Simulation summary

Boltzmann equation in PET-MAD, on a structure that the potential relaxed and DFT didn't, with Zn's mass set to 24.3 gives Zn<sub>2</sub>GeO<sub>4</sub> (Fd-3m, No. 227) (temperature: 300, mass of: Zn, mass: 24.3) a mean lattice thermal conductivity at 300 K by the Boltzmann equation in a learned potential, with one element's mass changed of 14.20 W/(m K), a lattice thermal conductivity in its best direction at 300 K by the Boltzmann equation in a learned potential, with one element's mass changed of 14.20 W/(m K), a lattice thermal conductivity in its worst direction at 300 K by the Boltzmann equation in a learned potential, with one element's mass changed of 14.20 W/(m K), a ratio of the best direction's lattice thermal conductivity to the worst's at 300 K by the Boltzmann equation in a learned potential, with one element's mass changed of 1.00, a mean lattice thermal conductivity with one isotope of each element at 300 K by the Boltzmann equation in a learned potential, with one element's mass changed of 14.47 W/(m K) and a mean width of the phonons, as a share of their frequency, at 300 K by the Boltzmann equation in a learned potential, with one element's mass changed of 1.94 %. DFT (PBEsol) gives Ag2CdSiS2Se2 (C2) (remark: doubtful) a static dielectric constant of 11.1.